First-principles data

r2SCAN meta-GGA run on Cr3IrN (Pm-3m) finished: computed band gap with spin-orbit coupling = 0.00 eV
r2SCAN+rVV10 run on BiSb₃Te₃ (R3̄m, rhombohedral) (remark: metallic, and in good metals electrons carry most of the heat) finished: bulk over shear modulus = 1.56, longitudinal sound speed = 3.01 km/s, transverse sound speed = 1.77 km/s, mean sound speed = 1.96 km/s, Debye temperature = 182 K, minimum lattice thermal conductivity = 0.36 W/(m K)
r2SCAN meta-GGA run on YSc2Zn9 (R-3m) finished: wavelength (dip in reflectance) = 480 nm, reflectance (dip in reflectance) = 45 %
optPBE-vdW run on Ba₄SnGeBi₄ (Cm, monoclinic), +2.4% biaxial strain in the (010) plane finished: energy relative to the unstrained cell = 5.642 meV/atom, mean in-plane stress, positive in tension = 0.970 GPa
r2SCAN meta-GGA run on LaAg₇Al₆O₁₄ (R3̄, rhombohedral) finished: net magnetic moment = 0.00 μB per atom
r2SCAN+rVV10 run on rhombohedral RbDyS₂(101̄4)/orthorhombic FeP₂(010) stack finished: work of separation = 0.55 J/m², shortest distance across = 2.16 Å, interface dipole = -1.94 eV
DFT (PBEsol) run on In₄N₃As (P3m1, trigonal), -1.2% uniaxial strain along [0001] finished: lowest optical phonon at the zone centre (negative if imaginary) = 31.64 cm⁻¹
r2SCAN with spin–orbit coupling run on Zn2GaO2N (Cmc21), holes finished: highest power factor over relaxation time (300 K) = 14 ×10¹⁰ W/(m K² s), highest power factor over relaxation time (600 K) = 37 ×10¹⁰ W/(m K² s), highest power factor over relaxation time (900 K) = 52 ×10¹⁰ W/(m K² s)
r2SCAN meta-GGA run on CsLiPu2F8 (P2/m) finished: effective density of valence states at 300 K = 1.2e+21 per cm³, distance to the next valence band of its spin = 0.00 eV
DFT (PBEsol) run on TaPt (P4/nmm, tetragonal) finished: formation energy = -0.62 eV per atom
r2SCAN meta-GGA run on Sr₆(Te₂O₆)(TeO₃)₂Br₄ (C2/m, monoclinic) finished: volume = 20.0 Å³ per atom
r2SCAN meta-GGA run on non-crystalline Al₂O₃, lithium-for-aluminum substitution (Li_Al), mean over sites, Fermi level at the valence band's top, against bcc Li and fcc Al (remark: the same calculation in HSE06 failed its lab check; a learned potential made the glass) finished: formation energy (charge 0) = 6.51 eV, formation energy (charge -1) = 7.15 eV, formation energy (charge -2) = 8.00 eV
r2SCAN meta-GGA run on Sc₆MnSb₂ (P6̄2m, hexagonal) finished: plasma frequency = 1.66 eV, rms Fermi velocity = 2.25 ×10⁵ m/s, resistivity times mean free path = 42.5 ×10⁻¹⁶ Ω m², lowest plasma frequency = 1.37 eV, highest plasma frequency = 2.12 eV, resistivity times mean free path along best axis = 27.0 ×10⁻¹⁶ Ω m²
r2SCAN meta-GGA run on Co₃Ir (I4/mmm, tetragonal) finished: log moment slope with log volume = 0.41, hydrostatic bulk modulus = 230 GPa
HSE06 with spin–orbit coupling run on trilithium heptaphosphide (P2₁2₁2₁, orthorhombic), conduction electrons finished: Seebeck coefficient at 300 K (doping 1e+18 per cm³) = -626 μV/K, Seebeck coefficient at 300 K (doping 1e+19 per cm³) = -429 μV/K, Seebeck coefficient at 300 K (doping 1e+20 per cm³) = -243 μV/K, Seebeck coefficient at 300 K (doping 1e+21 per cm³) = -93 μV/K
r2SCAN meta-GGA run on Nb₄ZnGaC₂ (P6̄m2, hexagonal) finished: interband ε2 (0.5 eV) = 46, interband ε2 (0.75 eV) = 34, interband ε2 (1 eV) = 37, interband ε2 (1.25 eV) = 34, interband ε2 (1.5 eV) = 27, interband ε2 (2 eV) = 15